Computed values

Cl3 H3 N1 Sc1 in P-1, electrons in the conduction band | HSE06 + SOC | Seebeck coefficient at 300 K (doping 1e+18 per cm³) -699 μV/K | Seebeck coefficient at 300 K (doping 1e+19 per cm³) -501 μV/K | Seebeck coefficient at 300 K (doping 1e+20 per cm³) -304 μV/K | Seebeck coefficient at 300 K (doping 1e+21 per cm³) -112 μV/K
B8 BaO, mobile holes (h⁺) | r2SCAN + SOC | Seebeck coefficient at 300 K (doping 1e+18 per cm³) 696 μV/K | Seebeck coefficient at 300 K (doping 1e+19 per cm³) 498 μV/K | Seebeck coefficient at 300 K (doping 1e+20 per cm³) 305 μV/K | Seebeck coefficient at 300 K (doping 1e+21 per cm³) 146 μV/K
Ba4 O9 Ta2 in P63/m, mobile holes (h⁺) | HSE06 + SOC (remark: The holes are so heavy that they may hop rather than move in bands, which the calculation assumes) | Seebeck coefficient at 300 K (doping 1e+18 per cm³) 734 μV/K | Seebeck coefficient at 300 K (doping 1e+19 per cm³) 535 μV/K | Seebeck coefficient at 300 K (doping 1e+20 per cm³) 337 μV/K | Seebeck coefficient at 300 K (doping 1e+21 per cm³) 144 μV/K
Ca2ZrO4 in Pbam, electrons | r2SCAN + SOC | Seebeck coefficient at 300 K (doping 1e+18 per cm³) -513 μV/K | Seebeck coefficient at 300 K (doping 1e+19 per cm³) -317 μV/K | Seebeck coefficient at 300 K (doping 1e+20 per cm³) -143 μV/K | Seebeck coefficient at 300 K (doping 1e+21 per cm³) -51 μV/K
Cu2 O1 in P21/m, electrons in the conduction band | HSE06 + SOC | Seebeck coefficient at 300 K (doping 1e+18 per cm³) -256 μV/K | Seebeck coefficient at 300 K (doping 1e+19 per cm³) -95 μV/K | Seebeck coefficient at 300 K (doping 1e+20 per cm³) -37 μV/K
Ca1 La2 O4 in Pnma, electrons in the conduction band | r2SCAN + SOC | Seebeck coefficient at 300 K (doping 1e+18 per cm³) -521 μV/K | Seebeck coefficient at 300 K (doping 1e+19 per cm³) -325 μV/K | Seebeck coefficient at 300 K (doping 1e+20 per cm³) -154 μV/K
Rb2KInF6 in P21/c, electrons | r2SCAN + SOC | Seebeck coefficient at 300 K (doping 1e+18 per cm³) -422 μV/K | Seebeck coefficient at 300 K (doping 1e+19 per cm³) -230 μV/K | Seebeck coefficient at 300 K (doping 1e+20 per cm³) -78 μV/K
PdBr2 in C2/c, electrons | r2SCAN + SOC (remark: The undoped crystal's own electrons and holes change the coefficient by 10 μV/K or more up to 10¹⁹ per cm³ at 900 K, and the second set's often at heavier doping and lower temperature too. Those values hang on the gap, and on giving electrons and holes the same relaxation time. r2SCAN usually makes a gap too narrow. HSE06 gives these bands a gap of 1.84 eV) | Seebeck coefficient at 300 K (doping 1e+18 per cm³) -539 μV/K | Seebeck coefficient at 300 K (doping 1e+19 per cm³) -342 μV/K | Seebeck coefficient at 300 K (doping 1e+20 per cm³) -163 μV/K | Seebeck coefficient at 300 K (doping 1e+21 per cm³) -58 μV/K